Simulation summary

1. SrCaMnRuO6 in P21: r²SCAN+U magnetisation 0.10 T, spin polarisation at Fermi level 100 %
2. Y3Mg4 in P63/m: DFT (r2SCAN) magnetisation 0.018 T, spin polarisation at Fermi level 6 %